Crystal & Symmetry & Method & Result \\
\hline
Nb6Cu4Ga3 & C2/m & r2SCAN & volume of the conventional unit cell 389.7 Å³; number of atoms in the cell 26; volume per atom 14.99 Å³ \\
M-YTaO4 & - & HSE06 & volume of the conventional unit cell 293.3 Å³; number of atoms in the cell 24 \\
Sn3Ge7Pb6 & R3m & MACE-MPA-0 (machine-learned potential) & volume of the conventional unit cell (hexagonal axes, 48 atoms) 1559 Å³ \\
Ir3Sn2Pb & R32 & PET-OMAD-S (machine-learned potential) & volume of the conventional unit cell (hexagonal axes) 708.0 Å³; number of formula units Z 6 \\
Ti2SnP & P6_3/mmc & AM05 & volume of the conventional unit cell 139.7 Å³; number of atoms in the cell 8 \\
Ni4Pd2InSn & Amm2 & MACE-MPA-0 (machine-learned potential) & volume of the conventional unit cell 226.8 Å³; number of formula units Z 2 \\
Nb4CrFe3 & P4/mmm & PBEsol & volume of the conventional unit cell 112.0 Å³; number of formula units Z 1 \\
RuAl & P-6m2 & revPBE & volume of the conventional unit cell 28.64 Å³; number of formula units Z 1 \\
GdF3 & P63/mmc & PBEsol & volume of the conventional unit cell 95.42 Å³; number of atoms in the cell 8; volume per atom 11.93 Å³ \\
BaCa2PSb & P4mm & SCAN+rVV10 & volume of the conventional unit cell (Z = 1) 188.6 Å³; volume per atom 37.71 Å³ \\
double perovskite La2MgTiO6 & - & r2SCAN & volume of the conventional unit cell 244.2 Å³; number of atoms in the cell 20 \\
Ba3SiO5 & I4/mcm & MACE-MPA-0+D3(BJ) (machine-learned potential) & volume of the conventional unit cell (36 atoms) 613.5 Å³; volume per atom 17.04 Å³ \\
Lu2O2S & P6_3/mmc & r2SCAN & volume of the conventional unit cell 154.0 Å³; number of atoms in the cell 10; volume per atom 15.40 Å³ \\
Mg2InAl & P4/mmm & r2SCAN & volume of the conventional unit cell 83.20 Å³; number of formula units Z 1 \\
Ta3Ag & Pm-3m & r2SCAN & volume of the conventional unit cell 70.80 Å³; number of atoms in the cell 4 \\
Sb4S2SeTe3 & Cm & PET-OMat-S+D3(BJ) (machine-learned potential) & volume of the conventional unit cell 561.6 Å³; number of atoms in the cell 20 \\
ScAgZnIn & F-43m & r2SCAN & volume of the conventional unit cell (16 atoms) 296.5 Å³ \\
Ca6S5Te & C2/m & PET-OMAD-S (machine-learned potential) & volume of the conventional unit cell (24 atoms) 570.0 Å³; volume per atom 23.75 Å³ \\
SrIrGe2Si & I4mm & r2SCAN & volume of the conventional unit cell 195.9 Å³; number of atoms in the cell 10 \\
MgTaN2 & I41/amd & r2SCAN+SOC & volume of the conventional unit cell (Z = 4) 162.5 Å³ \\
Ru4AlGaO8 & F-43m & PBEsol & volume of the conventional unit cell 591.2 Å³; number of formula units Z 4 \\
KMgRhF6 & Imma & r2SCAN & volume of the conventional unit cell 537.8 Å³; number of atoms in the cell 36 \\
Mg2HgN2 & I4/mmm & HSE06 & volume of the conventional unit cell 129.3 Å³; number of atoms in the cell 10; volume per atom 12.93 Å³ \\
Pm6CoBr10 & P-1 & r2SCAN+rVV10 & volume of the conventional unit cell (Z = 1) 549.3 Å³; volume per atom 32.31 Å³ \\
gamma-CsPbI3 & - & CHGNet 0.3.0+D3(BJ) (machine-learned potential) & volume of the conventional unit cell (20 atoms) 883.7 Å³ \\
Ni3Au3Ga2 & Pmmm & MACE-MPA-0 (machine-learned potential) & volume of the conventional unit cell (8 atoms) 115.1 Å³; volume per atom 14.39 Å³ \\
Cs4AgCl3 & Pm-3m & r2SCAN & volume of the conventional unit cell (Z = 1) 364.0 Å³ \\
HfZr3N4 & P-6m2 & RPBE & volume of the conventional unit cell (8 atoms) 98.21 Å³ \\
MgTi5 & P-6m2 & HSE03 & volume of the conventional unit cell (Z = 1) 107.6 Å³; volume per atom 17.94 Å³ \\
Mg3HgO4 & R-3m & PBEsol+D3(BJ)+U & volume of the conventional unit cell (hexagonal axes) 246.4 Å³; number of formula units Z 3 \\
Mo3WO12 & Cm & r2SCAN+rVV10 & volume of the conventional unit cell 392.8 Å³; number of atoms in the cell 32; volume per atom 12.27 Å³ \\
B2 VMn & - & LDA & volume of the conventional unit cell (Z = 1) 22.19 Å³ \\